First-principles data

We ran G₀W₀@r²SCAN on Hf₂Ca₃O₇ (Cmcm) (gap: G0W0) and found that its calculated Eg^dir (G0W0, no excitonic effects) is 6.24 eV.